According to r²SCAN+rVV10 shifted to the HSE06 gap, Cs3LaHo2Se6 [C2/m] has an index of refraction at 589 nm for light polarized perpendicular to the ab-plane of 2.34, a refractive index along the b axis at 589 nm of 2.44 and a n (E ∥ a, λ = 589 nm) of 2.44. At the r²SCAN shifted to the HSE06 gap level, tetragonal Cu4HfSe4 [I-42m, no. 121] shows an ordinary refractive index at 589 nm of 3.01 and an index of refraction for c-polarized light (589 nm) of 3.02. According to r²SCAN+U shifted to the HSE06 gap, Tl2MgCrF6 [I4/mmm] has an ordinary refractive index at 589 nm of 1.78 and an index of refraction for c-polarized light (589 nm) of 1.80. According to r²SCAN shifted to the HSE06 gap, tetragonal NaYbCu2F8 [I422, no. 97] has an ordinary refractive index at 589 nm of 1.49 and an index of refraction for c-polarized light (589 nm) of 1.52. According to r²SCAN shifted to the HSE06 gap + spin-orbit coupling, trigonal BiSF [P3m1, no. 156] has an ordinary refractive index at 589 nm of 3.32 and an index of refraction for c-polarized light (589 nm) of 3.04. At the r²SCAN shifted to the HSE06 gap level, rhombohedral Na4Sm3TmS8 [R-3m, no. 166] shows an ordinary refractive index at 589 nm of 2.39 and an index of refraction for c-polarized light (589 nm) of 2.24. At the r²SCAN shifted to the HSE06 gap level, tetragonal Ra2LaCu2TaO8 [P4/mmm, no. 123] shows an ordinary refractive index at 589 nm of 2.53 and an index of refraction for c-polarized light (589 nm) of 2.10. At the r²SCAN+U shifted to the HSE06 gap level, tetragonal BaCo4Sb2O12 [I4/m, no. 87] shows an ordinary refractive index at 589 nm of 2.18 and an index of refraction for c-polarized light (589 nm) of 2.29.